With r²SCAN, we obtain for trigonal Al$_3$Mn$_4$Ti$_2$ (P$\bar{3}$m1) an E$_f$ of -0.3 eV atom⁻¹.
With r2SCAN+rVV10, we obtain for P63/mmc Cd(0001) on I-42d CuGaTe2(103) a minimum distance across the interface d$_{min}$ of 2.55 Å and a dipole potential step across the interface of -0.688 eV.
With r²SCAN, we obtain for Ca3Cu2Ag4 (C2/m) a principal component of the electric field gradient at the copper site of 3.76 ×10²¹ V/m², a Cu-site field-gradient asymmetry parameter of 0.19, an abs(C$_Q$) for Cu of 20.0 MHz and a maximum copper nuclear quadrupole resonance (NQR) frequency of 10.1 MHz.
With PBEsol, we obtain for orthorhombic ZnMg$_2$SSe$_2$ (Cmc2$_1$) a total (electronic + ionic) dielectric constant of 8.
With HSE06, we obtain for monoclinic SrTlO$_2$Cl (P2$_1$/m) a calculated minimum vertical gap between the valence and conduction bands of 3.83 eV, a calculated E$_g$^SOC of 3.39 eV and a calculated smallest same-k valence-to-conduction gap with SOC of 3.84 eV.
Calculations on monoclinic HfKO$_3$ (C2/m) with r²SCAN yield a lattice parameter a of 11.01 Å, a lattice parameter b of 4.124 Å and a c of 7.201 Å.
Calculations on the (100) surface of Cs2CaI4 (I4/mmm) (9.1 Å film) with SevenNet-0 (machine-learned potential) yield an E$_{surf}$ of 0.1 J m-2.
Calculations on Dy$_\text{Zr}$ in polar orthorhombic ZrO$_2$ with HSE06 (remark: 4f levels left out) yield an ε(+/−) − E$_v$ of 0.84 eV and an E$_c$ − ε(+/−) of 4.66 eV.
Calculations on monoclinic Pt$_4$Rh$_2$Mo (C2/m) with r²SCAN yield a lightness in the CIE L*a*b* color space of 89, an a* of 0.00, a b* value of 1 and a CIELAB chroma C* of 1.
With r2SCAN+rVV10, we obtain for orthorhombic BiBa$_4$Br$_3$ (Cmmm) a lightness in the CIE L*a*b* color space of 47, an a* of -6, a b* value of -5 and a CIELAB chroma C* of 8.
With r2SCAN + spin-orbit coupling, we obtain for p-type conduction in monoclinic TaBa$_2$N$_3$ (C2/c) a Seebeck coefficient at 900 K and a carrier concentration of 1e+18 cm⁻³ of 826 μV/K, a Seebeck coefficient at 900 K and a carrier concentration of 1e+19 cm⁻³ of 628 μV/K, a Seebeck coefficient at 900 K and a carrier concentration of 1e+20 cm⁻³ of 429 μV/K and a Seebeck coefficient at 900 K and a carrier concentration of 1e+21 cm⁻³ of 233 μV/K.
With r²SCAN, we obtain for hexagonal Ga$_2$Mo$_2$C (P6$_3$/mmc) an interband contribution to ε$_2$ at 0.5 eV of 5.4, an interband contribution to ε$_2$ at 0.75 eV of 12, an interband contribution to ε$_2$ at 1 eV of 18, an interband contribution to ε$_2$ at 1.25 eV of 20, an interband contribution to ε$_2$ at 1.5 eV of 31 and an interband contribution to ε$_2$ at 2 eV of 26.